Calculated properties

NiZn₄ (Im-3m, No. 229) / DFT-r2SCAN / bulk modulus: 89 GPa
Ba₂FeO₆Ru (Fm-3m, No. 225) / r²SCAN+U / electron density of states mass: 7.6 m_e / effective density of conduction states at 300 K: 5.3e+20 per cm³ / distance to the next conduction band of its spin: 0.03 eV / hole mass: 3.5 m_e / hole density of states mass: 8.2 m_e / effective density of valence states at 300 K: 5.9e+20 per cm³